DFT results

trigonal GaAsO$_{4}$(01$\bar{1}$2) on monoclinic ScTaO$_{4}$(110), lattice match 2 / r2SCAN+rVV10 / W$_{sep}$: 1.12 J/m² / smallest cross-interface atomic separation: 1.80 angstrom
P63/mmc Ti(10-11) on F-43m VFeSb(110) / r2SCAN+rVV10 (remark: this method failed a lab check: work of separation) / W$_{sep}$: 3.98 J/m²
tetragonal MgF$_{2}$(101) on monoclinic ZrO$_{2}$(110) / r2SCAN+rVV10 / W$_{sep}$: 1.23 J/m² / smallest cross-interface atomic separation: 1.95 angstrom / interface dipole potential: 0.732 eV
Pm-3m CuAu3(111) on P63/mmc Ho(0001) / r2SCAN+rVV10 / W$_{sep}$: 3.36 J/m² / smallest cross-interface atomic separation: 2.80 angstrom / work function of the film minus that of the substrate: 1.92 eV
hexagonal AlN(10$\bar{1}$0) on ferroelectric orthorhombic HfO$_{2}$(100) / r2SCAN+rVV10 / W$_{sep}$: 2.35 J/m² / smallest cross-interface atomic separation: 1.79 angstrom / interface dipole potential: -0.60 eV
chalcopyrite MgGeP$_{2}$(100) on trigonal Mg$_{3}$Nb$_{6}$O$_{11}$(0001) / r2SCAN+rVV10 / W$_{sep}$: 1.19 J/m² / smallest cross-interface atomic separation: 2.49 angstrom / interface dipole potential: 1.75 eV
cubic HfPdSn(110) on half-Heusler TmNiSb(110) / r2SCAN+rVV10 / W$_{sep}$: 3.78 J/m² / smallest cross-interface atomic separation: 2.56 angstrom / interface dipole potential: 0.77 eV
hexagonal GaN(10$\bar{1}$0) on trigonal SrZn$_{2}$As$_{2}$(10$\bar{1}$1) / r2SCAN+rVV10 / W$_{sep}$: 1.03 J/m² / smallest cross-interface atomic separation: 1.98 angstrom / interface dipole potential: 0.59 eV